compound & space group & method & magnitude of the largest F magnetic moment within atomic spheres [μ_B] \\
\hline
Na6TlF12 & R-3 & HSE06 & 0.49 \\